{"formula": "NaBeAs", "sg": "P213", "xc": "HSE06 hybrid DFT", "calculated least direct gap [eV]": 2.15}
{"formula": "Ca2Au2Pb", "sg": "P4/mbm", "xc": "GGA-PBE", "density [g/cm³]": 8.82, "energy above competing phases [meV/atom]": -37, "cohesive energy [eV/atom]": 3.28, "states at Fermi level [per eV per atom]": 0.41}
{"formula": "Cs2Li2TiTe4", "sg": "P4_2/mcm", "xc": "GGA-PBE", "volume [Å³/atom]": 38}
{"formula": "V2O5", "sg": "P4/nmm", "xc": "r2SCAN meta-GGA", "electronic permittivity": 5.52, "experiment": "V2O5 (Pmmn): electronic permittivity = 4"}